Simulation summary

r2SCAN+U gives YMo16O44 (P1) a net magnetic moment of 1.00 μB/formula unit.
r2SCAN meta-GGA predicts that Al2IrO5 (P-3m1) (remark: the magnetic order is undecided) has a net magnetic moment of 0.00 μB/formula unit.
r2SCAN+U predicts that Y8Ti5Tc3O28 (R-3m) has a net magnetic moment of 0.00 μB/formula unit.
r2SCAN+rVV10 gives Rb3(SH)2(SeH) (P2_1/c) a net magnetic moment of 0.00 μB/formula unit.
r2SCAN meta-GGA predicts that MgCdGe (P-62m) has a net magnetic moment of 0.00 μB/formula unit.
r2SCAN+rVV10 gives FeAlSb (Ima2) a net magnetic moment of 0.00 μB/formula unit.
HSE06 hybrid DFT predicts that Cs2Ni2CoSe4 (P-1) has a net magnetic moment of 1.00 μB/formula unit.
PBE+U gives KTlCoO2 (C2/c) a net magnetic moment of 0.00 μB/formula unit.
HSE06+D3(BJ) gives NiCuC4N4 (Cmcm) (remark: other calculations of this phase find no net moment) a net magnetic moment of 1.0 μB/formula unit.
r2SCAN meta-GGA predicts that Ge2O3 (R-3c) has a net magnetic moment of 0.00 μB/formula unit.
r2SCAN meta-GGA predicts that uranium monosilicide (Cmcm) has a net magnetic moment of 0.00 μB/formula unit.
r2SCAN+rVV10 gives AgSe3I (Pmna) a net magnetic moment of 0.00 μB/formula unit.
r2SCAN+U gives KPaUO6 (P4/nmm) a net magnetic moment of 0.00 μB/formula unit.
r2SCAN+U predicts that Ag4MoO5 (I-4) has a net magnetic moment of 0.00 μB/formula unit.
r2SCAN meta-GGA gives Mn3CoSn4 (P4/mmm) (remark: another spin order may be lower) a net magnetic moment of 12.35 μB/formula unit.
DFT (PBEsol) gives Mo4Fe (I4/m) (remark: another spin order may be lower) a net magnetic moment of 2.32 μB/formula unit.
DFT-LDA predicts that ScPt2Ni (Cmmm) has a net magnetic moment of 0.00 μB/formula unit.
r2SCAN meta-GGA predicts that Bi2Sb3As3O12 (Pc) has a net magnetic moment of 0.00 μB/formula unit.
r2SCAN meta-GGA predicts that EuSb2O4Cl (P4/mmm) has a net magnetic moment of 0.00 μB/formula unit.
HSEsol predicts that cryolite-type potassium hexafluoroyttrate (P2_1/c) has a net magnetic moment of 0.00 μB/formula unit.
r2SCAN meta-GGA predicts that molybdenum diphosphide (Cmc2_1) has a net magnetic moment of 0.00 μB/formula unit.
DFT-LDA gives ZrVS2Se2 (P2/m) (remark: another spin order may be lower) a net magnetic moment of 0.97 μB/formula unit.
r2SCAN+U predicts that AgCr(SO4)2 (C2/m) has a net magnetic moment of 0.00 μB/formula unit.
r2SCAN meta-GGA gives Zn2BeO3 (P63mc) a net magnetic moment of 0.00 μB/formula unit.